DFT results

rhombohedral Ca2SSe (R3m) was studied in BLYP, where its volume of the conventional unit cell (hexagonal axes) equals 312.9 Å³ and its number of formula units Z equals 3.
tetragonal Pd2Ag2Zn (I4/mmm) was studied in r²SCAN, where its conventional cell volume equals 154.3 Å³ and its number of atoms in the cell equals 10.
cubic niobium (Im-3m) was studied in revPBE+D3, where its volume of the unit cell (2 atoms) equals 34.02 Å³.
Within r2SCAN+rVV10, orthorhombic In3As2P (Cmc21) is found to have a cell volume V of 652.8 Å³ and a number of atoms in the cell of 24.
Within r²SCAN, Sc3VH11 (P4/mmm) is found to have a unit cell volume of 101.7 Å³ and a number of formula units Z of 1.
Within r²SCAN, orthorhombic CuVMo3S8 (Pnnm) is found to have a unit-cell volume (52 atoms) of 930.8 Å³.
tetragonal YMn2Ge2C (P4/mmm) was studied in GGA-PBE, where its unit cell volume (Z = 1) equals 83.71 Å³.
hexagonal Zr4InSiN2 (P-6m2) was studied in r²SCAN, where its volume of the unit cell equals 132.0 Å³, its number of atoms in the cell equals 8 and its volume per atom equals 16.50 Å³.
C20H17ClN2O4 (P1) was studied in HSE06+D3, where its unit cell volume equals 431.8 Å³ and its number of formula units Z equals 1.
monoclinic Ru2OBr2Cl4 (Cm) was studied in r2SCAN+rVV10, where its unit cell volume (18 atoms) equals 398.7 Å³.
orthorhombic silica (Ibam) was studied in r2SCAN+D3(BJ), where its unit cell volume equals 453.5 Å³ and its number of atoms in the cell equals 36.
TaO(PO4) (Cc) was studied in r²SCAN, where its unit cell volume (28 atoms) equals 355.9 Å³.
Within GGA-PBEsol, tetragonal Pu2AsP (P4/mmm) is found to have a conventional cell volume of 91.30 Å³ and a number of formula units Z of 1.
Within r²SCAN, orthorhombic Ca2Au3Sb (Pmm2) is found to have a volume of the conventional unit cell of 139.6 Å³ and a number of atoms in the cell of 6.
Within r2SCAN+U, CaV2O5 (Cmcm) is found to have a unit cell volume (32 atoms) of 461.1 Å³ and a volume per atom of 14.41 Å³.
Within GGA-PBEsol, trigonal CaZnSbH (P3m1) is found to have a unit cell volume (Z = 1) of 75.60 Å³.
Mg3HfZrTiN6 (C2) was studied in r²SCAN, where its cell volume equals 260.0 Å³ and its number of formula units Z equals 2.
Within GGA-PBEsol, Ir3Rh3Pt2Al8 (Fmm2) is found to have a cell volume V (Z = 4) of 866.5 Å³.
orthorhombic BaCaHfO4 (Pnma) was studied in HSE, where its conventional cell volume equals 439.6 Å³ and its number of formula units Z equals 4.
cubic Pd3Zn (Pm-3m) was studied in r²SCAN, where its cell volume equals 58.05 Å³ and its number of formula units Z equals 1.
rhombohedral RbMg4Sb3 (R-3m) was studied in r²SCAN, where its volume of the unit cell (hexagonal axes, 24 atoms) equals 756.3 Å³.
orthorhombic HfSnO4 (Pmmm) was studied in GGA-PBEsol, where its volume of the unit cell (12 atoms) equals 147.5 Å³ and its volume per atom equals 12.29 Å³.
Within r²SCAN, orthorhombic Sr4Pd4SbAs3 (Imm2) is found to have a unit cell volume of 592.1 Å³ and a number of atoms in the cell of 24.
triclinic CaMn2(P2O7)2 (P1) was studied in r2SCAN+U, where its cell volume equals 254.7 Å³ and its number of formula units Z equals 1.